Calculated properties

Hf4Nb2Sn3C3 (C2/c) was studied in r²SCAN, where its volume of the unit cell equals 802.1 Å³ and its number of atoms in the cell equals 48.
Within r²SCAN, Ba3GeS4O (R3m, no. 160) is found to have a unit cell volume (hexagonal axes) of 777.2 Å³ and a number of atoms in the cell of 27.
Within GGA-PBEsol, Mg3Al2O6 (R3m, no. 160) is found to have a volume of the unit cell (hexagonal axes) of 346.8 Å³ and a number of atoms in the cell of 33.
Mg2In (Immm) was studied in PET-OMat-S (machine-learned potential), where its conventional cell volume equals 138.8 Å³ and its number of atoms in the cell equals 6.
Y4Ga2O9 (P2_1/c, no. 14) was studied in HSE06, where its cell volume (Z = 4) equals 838.8 Å³.
Ni4Zn5As4 (P-43m, no. 215) was studied in r²SCAN, where its unit cell volume (13 atoms) equals 188.1 Å³.
CaAl2Si2-type BaMg2As2 was studied in r²SCAN, where its volume of the conventional unit cell (Z = 1) equals 135.2 Å³.
Within r²SCAN, Ta4Nb2Sn3C3 (C2/c, no. 15) is found to have a cell volume V (48 atoms) of 756.0 Å³.
Sr3VO6 (Cmc2_1, no. 36) was studied in r²SCAN, where its unit cell volume equals 666.8 Å³ and its number of formula units Z equals 4.
CsCl-type InRh (Pm-3m) was studied in GGA-PBEsol, where its unit cell volume equals 32.47 Å³ and its number of atoms in the cell equals 2.
Hf4InBi (Cmmm) was studied in SevenNet-0 (machine-learned potential) (remark: doubtful: it relaxed to a cell whose proportions differ from the given one's by over 8%), where its conventional cell volume equals 271.9 Å³, its number of atoms in the cell equals 12 and its volume per atom equals 22.66 Å³.
Within HSE06, SrCaTa2O4N2 (P2_1, no. 4) is found to have a unit cell volume of 253.0 Å³ and a number of atoms in the cell of 20.
Within GGA-PBEsol, MnReRh4Al6 (I4/mmm, no. 139) is found to have a cell volume V (Z = 2) of 318.1 Å³ and a volume per atom of 13.25 Å³.
Within r²SCAN, ReMnB4 (Pmmn, no. 59) is found to have a unit cell volume (12 atoms) of 102.1 Å³.
FeNbF6 (Fm-3m, no. 225) was studied in GGA-PBEsol, where its unit-cell volume equals 509.8 Å³ and its number of formula units Z equals 4.
cubic perovskite barium metastannate was studied in r²SCAN+rVV10, where its volume of the conventional unit cell (Z = 1) equals 69.85 Å³.
manganese monotelluride (Cmc2_1, no. 36) was studied in HSE06, where its unit-cell volume equals 259.7 Å³, its number of atoms in the cell equals 8 and its volume per atom equals 32.46 Å³.
LiNbRuSi (F-43m, no. 216) was studied in PET-OMat-S+D3(BJ) (machine-learned potential), where its unit cell volume equals 213.6 Å³ and its number of atoms in the cell equals 16.
Within PET-OMat-S (machine-learned potential), CdHgZn2S4 (Fmm2, no. 42) is found to have a cell volume (32 atoms) of 741.8 Å³ and a volume per atom of 23.18 Å³.
Within GGA-PBE, zinc-blende tantalum(III) nitride is found to have a conventional cell volume of 106.3 Å³ and a number of formula units Z of 4.
Within HSE06, BaCaAgIO6 (Pc, no. 7) is found to have a cell volume V of 293.4 Å³ and a number of atoms in the cell of 20.
Within PET-OMAD-S (machine-learned potential), Au3Hg2 (I4/mmm, no. 139) is found to have a unit cell volume of 183.5 Å³ and a number of formula units Z of 2.
Within PET-OMAD-S (machine-learned potential), AlWCO (P3m1, no. 156) is found to have a cell volume V (4 atoms) of 46.01 Å³.
Within r²SCAN, Ni3Al13 (R3c, no. 161) is found to have a cell volume V (hexagonal axes) of 1410 Å³ and a number of atoms in the cell of 96.
Within GGA-PBE, berlinite aluminum orthophosphate is found to have a cell volume of 247.8 Å³ and a number of atoms in the cell of 18.
Cr3B7O13I (F-43c) was studied in r²SCAN+U, where its cell volume V equals 1812 Å³, its number of formula units Z equals 8 and its volume per atom equals 9.440 Å³.
Within MACE-MPA-0 (machine-learned potential), Ru3Ge (Fm-3m, no. 225) is found to have a cell volume of 225.5 Å³, a number of formula units Z of 4 and a volume per atom of 14.09 Å³.
Within GFN1-xTB (tight binding), W3MoSe12 (P4, no. 75) is found to have a unit cell volume (16 atoms) of 419.6 Å³.
Within r²SCAN+U, CsBaNpO4 (I4mm) is found to have a unit cell volume (Z = 2) of 275.4 Å³ and a volume per atom of 19.67 Å³.
Be2ZnSSe2 (Cmc2_1, no. 36) was studied in GGA-PBEsol, where its unit cell volume equals 420.7 Å³ and its number of formula units Z equals 4.
Within r²SCAN+rVV10, Ag3Br4 (R-3m, no. 166) is found to have a volume of the conventional unit cell (hexagonal axes) of 525.4 Å³ and a number of atoms in the cell of 21.
AgCu2S2 (P-42_1m, no. 113) was studied in GGA-PBEsol, where its unit cell volume equals 162.4 Å³, its number of formula units Z equals 2 and its volume per atom equals 16.24 Å³.